Compound	Space group	Case	Theory	Remark	Result
TiGe2 (titanium digermanide)	P6222	-	DFT-r2SCAN	-	mean linear thermal expansion at 300 K 12.8 ppm/K; mean linear thermal expansion from 300 to 1000 K 13.5 ppm/K; fully quasi harmonic thermal expansion at 300 K 13.7 ppm/K; electrons part of thermal expansion 0.1 ppm/K; mean Gruneisen parameter at 300 K 1.89; thermal pressure at 300 K 4.7 MPa/K
CdIn2O6Ti	R3	-	DFT-r2SCAN	-	hole mass (in the ab plane) 1.5 m_e; hole mass (along c) 2.6 m_e
MnNi5Zn6	Immm	-	BLYP	-	density of states within about 0.4 eV of the Fermi level 0.437 states/eV per atom; spin polarisation near the Fermi level -24.05 %; largest spin moment on one atom 3.071 μB
CNi2RuZn	P4/mmm	-	DFT-r2SCAN	-	mean Bader basin volume (Ni) 10.8 Å³; mean Bader basin volume (Ru) 14.8 Å³; mean Bader basin volume (Zn) 11.9 Å³; mean Bader basin volume (C) 7.6 Å³
Al3Ca2Ir	P63/mmc	-	DFT-r2SCAN	-	nearest neighbours (Al–Al) 2.66 Å; nearest neighbours (Ir–Al) 2.66 Å; nearest neighbours (Ca–Al) 3.13 Å
CaO6SeSn	P312	-	SevenNet-0 (machine-learned potential)	-	elastic constant C44 35.55 GPa; Poisson's ratio (Hill average) 0.300; longitudinal speed of sound in a polycrystal 5.784 km/s; transverse speed of sound in a polycrystal 3.090 km/s; elastic Debye temperature 435.0 K
C8H12Br4CuN6	P21/c	-	r2SCAN+rVV10	-	distance to the next valence band of its spin 0.00 eV
YIr2B2	Fddd	-	DFT-r2SCAN	-	states at the Fermi level per eV per atom of its element (Y 4d) 0.87; states at the Fermi level per eV per atom of its element (Ir 5d) 0.29; states at the Fermi level per eV per atom of its element (B 2p) 0.20
BaNiScSe3	P-1	-	r2SCAN+rVV10	-	field gradient Vzz (Ba) -5.89 ×10²¹ V/m²; field gradient's asymmetry (Ba) 0.23; quadrupole coupling size (Ba) 33.6 MHz; highest NQR line (Ba) 17.0 MHz; field gradient Vzz (Ni) 5.28 ×10²¹ V/m²; field gradient's asymmetry (Ni) 0.35
AuRu2Y3	P4/mmm	+3% uniaxial strain along [100]	DFT-r2SCAN	-	density of states within about 0.2 eV of the Fermi level 0.498 states/eV per atom; uniaxial stress, positive in tension 3.607 GPa
nickel(111) on an AgScO2(0001) substrate	-	-	r2SCAN+rVV10	this method failed a lab check: work of separation	work of separation 1.94 J/m²
C3W4	R-3m	-	PET-OMat-S (machine-learned potential)	-	shear modulus (Hill average) 154.1 GPa; Young's modulus (Hill average) 398.7 GPa; elastic constant C11 502.8 GPa; elastic constant C12 177.9 GPa; elastic constant C13 251.1 GPa; elastic constant C33 559.1 GPa
Be12Ti	I4/mmm	Hf substituting for Ti, 1 in 4	PET-MAD-S 1.6 (machine-learned potential)	-	substitution energy -0.1 eV
Ti(HPO3)2	P-3	-	r2SCAN+U+rVV10	-	hole mass (in the ab plane) 5.8 m_e; hole mass (along c) 4.0 m_e
a-Sc0.7Er0.3O1.5/gallium nitride gate stack	-	-	r2SCAN with hybrid band edges	a learned potential made the glass; this method failed a lab check: barrier for electrons; 4f levels left out	electron barrier 1.648 eV
AgAu8	I4/mmm	-	DFT-HSE06	-	density of states within about 0.2 eV of the Fermi level 0.235 states/eV per atom
AgAuSn (1 1 0)	F-43m	13.6 Å film	r2SCAN+SOC	-	density of states within about 0.2 eV of the Fermi level 0.430 states/eV per atom
Mg2S3TeZn2	P3m1	-	MACE-MPA-0 (machine-learned potential)	-	formation energy -0.9 eV/atom
La4IrPd2	C2/m	-	DFT-r2SCAN	-	width of hyperbolic range 0.00 eV; mean interband ε2 from 800 to 2500 nm 31
Ga3Nb2Pt	P63/mmc	neutral Pt vacancy (V(Pt)), 36-atom cell, from the pure elements	AM05	doubtful: it includes the strain energy of another functional's geometry	formation energy 2.3 eV
O6Pu2Tl	P-31m	-	DFT-r2SCAN	-	effective density of valence states at 300 K 5.5e+20 per cm³; distance to the next valence band of its spin 0.11 eV; distance to the valence top of the other spin 1.54 eV
Rb2Na2PaSe4	C2/m	-	r2SCAN+rVV10	-	mean electron effective mass 7.50 m_e
Cu2O2Tl	Imma	-	DFT-r2SCAN	-	calculated least direct gap 1.06 eV
nickel(II) sulfide (02-21) on a ZnPtF6(01-12) substrate	-	-	r2SCAN+rVV10	this method failed a lab check: work of separation	work of separation 0.612 J/m²